Calculated properties

Ni2Pt6Au intermetallic [C2/m, no. 12]
functional: r2SCAN
unit cell volume: 266.8 Å³
number of formula units Z: 2